At the PBE level, Co2InSb (P2_1, monoclinic) shows a unit cell volume of 133.8 Å³, a number of atoms in the cell of 8 and a volume per atom of 16.72 Å³.

At the r2SCAN level, Al2MgTi2 (P4/mbm, tetragonal) shows a unit cell volume (10 atoms) of 176.3 Å³ and a volume per atom of 17.63 Å³.

At the r²SCAN+rVV10 level, A15 AlMo3 shows a unit cell volume (Z = 2) of 120.7 Å³.

According to r2SCAN, AgInSn (P1, triclinic) has a unit cell volume (6 atoms) of 144.5 Å³.